{"compound": "V5PS3", "space_group": "No. 8", "method": "DFT (r2SCAN)", "energy of formation [eV per atom]": -1.0}
{"compound": "B2 PuTe", "method": "SevenNet-l3i5 (machine-learned potential)", "energy of formation [eV per atom]": -1.2}
{"compound": "Zn2AgSc", "space_group": "No. 225", "method": "r2SCAN-L", "remark": "doubtful: it includes the strain energy of another functional's geometry", "energy of formation [eV per atom]": -0.2}
{"compound": "Au2SrBaP2", "space_group": "No. 119", "system": "(1,1) superlattice", "method": "r2SCAN+SOC", "remark": "doubtful: it includes the strain energy of another functional's geometry", "energy of formation [eV per atom]": -1.0}
{"compound": "Na2CdSTe", "space_group": "P3m1", "method": "DFT (PBEsol)", "energy of formation [eV per atom]": -0.8}
{"compound": "VRb3TeSe3", "space_group": "No. 62", "method": "r2SCAN+rVV10", "energy of formation [eV per atom]": -1.2}
{"compound": "Rh9Fe2Cr", "space_group": "No. 123", "method": "DFT (r2SCAN)", "energy of formation [eV per atom]": -0.1}
{"compound": "C4H12CdI2N4Se4", "space_group": "No. 43", "method": "DFT (PBEsol)", "remark": "doubtful: it includes the strain energy of another functional's geometry", "energy of formation [eV per atom]": -0.2}
{"compound": "Tl5Br4I", "space_group": "No. 12", "method": "PET-OMAD-S (machine-learned potential)", "energy of formation [eV per atom]": -0.8}
{"compound": "HfBa3Se5", "space_group": "No. 15", "method": "DFT (r2SCAN)", "energy of formation [eV per atom]": -2.1}
{"compound": "MgSc2SnN4", "space_group": "I-42m", "method": "RPA@r2SCAN", "energy of formation [eV per atom]": -1.1}
{"compound": "Sn3Sb6Te11Se", "space_group": "No. 8", "method": "LAK", "remark": "doubtful: it includes the strain energy of another functional's geometry", "energy of formation [eV per atom]": -0.1}
{"compound": "Pb2Pd", "space_group": "No. 140", "method": "rev-vdW-DF2", "energy of formation [eV per atom]": -0.2}
{"compound": "Ir4P4Te3S", "space_group": "No. 146", "method": "hybrid DFT (HSE06)", "energy of formation [eV per atom]": -0.7}
{"compound": "BiPt2Pd4", "space_group": "No. 12", "method": "DFT (r2SCAN)", "energy of formation [eV per atom]": -0.1}
{"compound": "ZnCsBP2O8", "space_group": "No. 2", "method": "DFT (r2SCAN)", "energy of formation [eV per atom]": -2.4}